Computed values

* LiTi2O4 in Imm2: r2SCAN ρ_calc 3.99 g/cm³, formation energy with respect to competing phases 37 meV atom⁻¹, cohesive energy of the solid 6.25 eV per atom, total DOS at the Fermi energy 0.20 per eV per atom
* Mn4NiSn4 in P63/mmc: r2SCAN ρ_calc 7.30 g/cm³, formation energy with respect to competing phases 23 meV atom⁻¹, cohesive energy of the solid 3.48 eV per atom, total DOS at the Fermi energy 0.46 per eV per atom
* RbBr in P63/mmc: HSE06 theoretical smallest direct band-gap energy Eg,dir 5.21 eV [expt.: RbBr (rocksalt, Fm-3m): band gap = 7.4 eV]
* zinc-blende CdTe in F-43m, -1.2% biaxial strain in the (001) plane: Stillinger-Weber (force field) strain energy per atom 1.961 meV atom⁻¹, mean in-plane stress (negative in compression) -0.779 GPa
* alpha-LiNH2 in I-4: r²SCAN, of the electrons alone, at long wavelengths optical refractive index 1.612, optical anisotropy Δn 0.013
* ZnSe in Fm-3m: r2SCAN smallest principal plasma frequency ħω_p 2.37 eV, α_sol (flat surface) 70 %, visible light transmission (VLT) at 200 nm film thickness 25 %, ratio of the second-largest to the largest principal plasma energy 1, spectral reflectance at 555 nm 34 %, −ε′/ε″ (555 nm) 0.00
* L12 Pt3Sn, external pressure of 4 GPa: PBEsol lattice constant a 3.984 Å, ρ_calc 18.48 g/cm³, average nearest-neighbour interatomic distance 2.817 Å, min. Sn–1NN distance 2.817 Å, maximum distance from Sn to its first-shell neighbors 2.817 Å, volumetric change -1.652 % [expt.: Pt3Sn (cP4, Pm-3m) at ambient pressure: a = 3.99 Å]
* Mg2Pd4SnSi in R-3m: r2SCAN formation energy with respect to competing phases 46 meV atom⁻¹, total DOS at the Fermi energy 0.36 per eV per atom